Calculations on MgTiS₂ (P6₃/mmc, #194) with r²SCAN yield a conventional cell volume (8 atoms) of 130.5 Å³.